Crystal; Space group; System; Theory; Result
Pt4TiZr2Si4; Immm; [010] axis strained uniaxially by +2.4%; PBEsol+DMFT; Sommerfeld coefficient γ 5.97 mJ/(mol K²)
YGdP2; R-3m; -; r²SCAN; "E above hull 0.0 meV atom⁻¹; cohesive energy per atom 5.56 eV/atom; total DOS at the Fermi energy 0.06 per eV per atom; γ_band 0.56 mJ/(mol K²); mass density 5.49 g cm⁻³"
AuLa2; Pnma; -; r²SCAN; "E above hull 0.0 meV atom⁻¹; cohesive energy per atom 4.39 eV/atom; total DOS at the Fermi energy 0.89 per eV per atom; γ_band 6.30 mJ/(mol K²); mass density 8.59 g cm⁻³; SOC-corrected formation energy -0.660 eV/atom"
PtCoMnNb; Pmmm; -; PBEsol+DMFT; Sommerfeld coefficient γ 42.76 mJ/(mol K²)
SrRhPdSnSb; P4/nmm; -; r²SCAN; "E above hull 19 meV atom⁻¹; cohesive energy per atom 4.21 eV/atom; total DOS at the Fermi energy 0.65 per eV per atom; γ_band 7.65 mJ/(mol K²); mass density 7.87 g cm⁻³; SOC-corrected formation energy -0.779 eV/atom"
Ca2AgGaN; P21/m; -; r²SCAN; "E above hull 73 meV atom⁻¹; cohesive energy per atom 3.56 eV/atom; total DOS at the Fermi energy 0.28 per eV per atom; γ_band 3.35 mJ/(mol K²); mass density 4.58 g cm⁻³"
GeTiO4; Cmmm; -; r²SCAN; "lowest ω_opt(Γ) (< 0 if imaginary) 143.6 cm⁻¹; α_V/3 (300 K) 5.480 ×10⁻⁶ K⁻¹; Gruneisen gamma at 300 K 1.313; C_p at 300 K 107.04 J/(mol K); S(298.15 K) 88.14 J/(mol K)"
Al4Cu5Co; C2/m; (010) face, t_film = 4.0 Å; PBEsol+DMFT; Sommerfeld coefficient γ 40.58 mJ/(mol K²)